Simulation summary

Ti4WC5 (R-3m) by r2SCAN meta-GGA => EFG tensor eigenvalue Vzz for W -11.3 ×10²¹ V/m², asymmetry parameter of the electric field gradient at W 0.00
Pt2GaBi (P21/m) by r2SCAN meta-GGA => EFG tensor eigenvalue Vzz for Ga -6.82 ×10²¹ V/m², asymmetry parameter of the electric field gradient at Ga 0.58, magnitude of the Ga quadrupole coupling constant 28.2 MHz, highest pure quadrupole resonance frequency of gallium 14.9 MHz, EFG tensor eigenvalue Vzz for Bi -2.43 ×10²¹ V/m²
La4YSb5 (I4/m) by r2SCAN+rVV10 => EFG tensor eigenvalue Vzz for La 1.32 ×10²¹ V/m², asymmetry parameter of the electric field gradient at La 0.04, magnitude of the La quadrupole coupling constant 6.59 MHz, highest pure quadrupole resonance frequency of lanthanum 1.41 MHz, EFG tensor eigenvalue Vzz for Y 2.19 ×10²¹ V/m², asymmetry parameter of the electric field gradient at Y 0.00
C8H12O4S (P21) by r2SCAN+rVV10 => EFG tensor eigenvalue Vzz for S -28.2 ×10²¹ V/m², asymmetry parameter of the electric field gradient at S 0.58, magnitude of the S quadrupole coupling constant 47.3 MHz, highest pure quadrupole resonance frequency of sulfur 24.9 MHz
K2NiCl6 (Fm-3m) by r2SCAN+U+rVV10 => EFG tensor eigenvalue Vzz for K 0.00 ×10²¹ V/m², EFG tensor eigenvalue Vzz for Ni 0.00 ×10²¹ V/m², EFG tensor eigenvalue Vzz for Cl 26.7 ×10²¹ V/m², asymmetry parameter of the electric field gradient at Cl 0.00, magnitude of the Cl quadrupole coupling constant 52.7 MHz, highest pure quadrupole resonance frequency of chlorine 26.3 MHz
orthorhombic TiNiSi (Pnma) by r2SCAN meta-GGA => EFG tensor eigenvalue Vzz for Ti -2.23 ×10²¹ V/m², asymmetry parameter of the electric field gradient at Ti 0.00, magnitude of the Ti quadrupole coupling constant 13.3 MHz, highest pure quadrupole resonance frequency of titanium 2.86 MHz, EFG tensor eigenvalue Vzz for Ni 1.55 ×10²¹ V/m², asymmetry parameter of the electric field gradient at Ni 0.51
Cu3Ni(OH)6Cl2 (R-3m) by r2SCAN+U => EFG tensor eigenvalue Vzz for H 3.73 ×10²¹ V/m², asymmetry parameter of the electric field gradient at H 0.03, magnitude of the H quadrupole coupling constant 0.258 MHz, highest pure quadrupole resonance frequency of hydrogen 0.195 MHz, EFG tensor eigenvalue Vzz for Cl 2.23 ×10²¹ V/m², asymmetry parameter of the electric field gradient at Cl 0.07
Ca(HF2)2 (Fddd) by r2SCAN meta-GGA => EFG tensor eigenvalue Vzz for Ca 0.84 ×10²¹ V/m², asymmetry parameter of the electric field gradient at Ca 0.40, magnitude of the Ca quadrupole coupling constant 0.832 MHz, highest pure quadrupole resonance frequency of calcium 0.175 MHz, EFG tensor eigenvalue Vzz for H 0.87 ×10²¹ V/m², asymmetry parameter of the electric field gradient at H 0.00
SrRuAsF (P4/nmm) by r2SCAN meta-GGA => EFG tensor eigenvalue Vzz for Sr -1.60 ×10²¹ V/m², asymmetry parameter of the electric field gradient at Sr 0.00, magnitude of the Sr quadrupole coupling constant 11.8 MHz, highest pure quadrupole resonance frequency of strontium 1.96 MHz, EFG tensor eigenvalue Vzz for Ru 4.13 ×10²¹ V/m², asymmetry parameter of the electric field gradient at Ru 0.00
La3CoGe (P21/m) by r2SCAN meta-GGA => EFG tensor eigenvalue Vzz for Co 9.29 ×10²¹ V/m², asymmetry parameter of the electric field gradient at Co 0.69, magnitude of the Co quadrupole coupling constant 94.4 MHz, highest pure quadrupole resonance frequency of cobalt 19.2 MHz, EFG tensor eigenvalue Vzz for Ge -2.41 ×10²¹ V/m², asymmetry parameter of the electric field gradient at Ge 0.50
NaB6C6N12H30I (R-3) by r2SCAN+rVV10 => EFG tensor eigenvalue Vzz for Na -0.029 ×10²¹ V/m², asymmetry parameter of the electric field gradient at Na 0.00, magnitude of the Na quadrupole coupling constant 0.073 MHz, highest pure quadrupole resonance frequency of sodium 0.037 MHz, EFG tensor eigenvalue Vzz for B 1.40 ×10²¹ V/m², asymmetry parameter of the electric field gradient at B 0.96
C6H6MnO6S (Pnma) by r2SCAN+rVV10 => EFG tensor eigenvalue Vzz for Mn 1.74 ×10²¹ V/m², asymmetry parameter of the electric field gradient at Mn 0.65, magnitude of the Mn quadrupole coupling constant 13.9 MHz, highest pure quadrupole resonance frequency of manganese 3.90 MHz, EFG tensor eigenvalue Vzz for S 15.4 ×10²¹ V/m², asymmetry parameter of the electric field gradient at S 0.39